When HgIn2GeN4 [I-42m] is calculated with HSE06 hybrid DFT, the computed minimum direct band gap is 0.68 eV and the computed band-gap energy (incl. SOC) is 0.64 eV.